DFT results

Calculations on W₂Rh₃B₅ (Imm2) with r2SCAN yield a unit-cell volume of 210.4 Å³ and a number of formula units Z of 2.
Calculations on Mn₂Ga₅ (P4/mbm) with PBE yield a unit-cell volume of 209.4 Å³ and a number of formula units Z of 2.
Calculations on HfSn₂GeO₈ (Cm) with PBE yield a unit-cell volume of 321.1 Å³, a number of atoms in the cell of 24 and a volume per atom of 13.38 Å³.
With SevenNet-l3i5 (machine-learned potential), we obtain for GeZrN2 (R-3m) a unit-cell volume (hexagonal axes, Z = 3) of 161.6 Å³ and a volume per atom of 13.47 Å³.
Calculations on ZrTa₅Pt₂ (P4̄m2) with LAK yield a unit-cell volume (8 atoms) of 145.8 Å³ and a volume per atom of 18.22 Å³.
With r²SCAN+U, we obtain for NbMoCl₆ (C2) a unit-cell volume of 415.5 Å³ and a number of atoms in the cell of 16.
With PBEsol, we obtain for Ta4In (I4/m) a unit-cell volume of 184.3 Å³ and a number of atoms in the cell of 10.
With r²SCAN+rVV10, we obtain for Sn8Si4TeSe5S10 (P1) a unit-cell volume of 722.4 Å³ and a number of atoms in the cell of 28.
Calculations on Rb₆I₂BrCl₃ (C2/m) with r²SCAN+rVV10 yield a unit-cell volume of 963.1 Å³, a number of formula units Z of 2 and a volume per atom of 40.13 Å³.
Calculations on antifluorite K2O (Fm-3m) with PBEsol yield a unit-cell volume of 254.4 Å³ and a number of atoms in the cell of 12.
With r²SCAN+rVV10, we obtain for GdInI (P3̄m1) a unit-cell volume (Z = 2) of 199.9 Å³ and a volume per atom of 33.31 Å³.
Calculations on hexagonal antiperovskite Ba₃SbN with r²SCANh yield a unit-cell volume (10 atoms) of 333.1 Å³ and a volume per atom of 33.31 Å³.
Calculations on Ti₃InN₄ (Pm3̄m) with LDA yield a unit-cell volume (8 atoms) of 79.94 Å³ and a volume per atom of 9.992 Å³.
With r2SCAN, we obtain for NaAl(SO₄)₂ (C2/m) a unit-cell volume (Z = 2) of 278.9 Å³ and a volume per atom of 11.62 Å³.
With HSE06, we obtain for RbLiSiN2 (Cccm) a unit-cell volume (20 atoms) of 284.6 Å³.
Calculations on Mg₂Cu₂SnGe (P4̄m2) with r²SCAN+rVV10 yield a unit-cell volume of 108.6 Å³ and a number of formula units Z of 1.